First-principles data

GGA-PBEsol gives 15R-zinc(II) sulfide (R3m) a volume of the unit cell (hexagonal axes) of 576.5 Å³ and a number of formula units Z of 15.